DFT results

At the perturbation theory (r2SCAN) level, Si2TeS [P21] (temperature: 900, bands: hse06, carriers: holes, doping: 19) shows an electronic permittivity, as AMSET was given it of 8.6. According to perturbation theory (r2SCAN), antimony tritelluride (Sb2Te3) [P-3m1] (temperature: 600, bands: hse06, carriers: holes, doping: 19) has an electronic permittivity, as AMSET was given it of 29.4.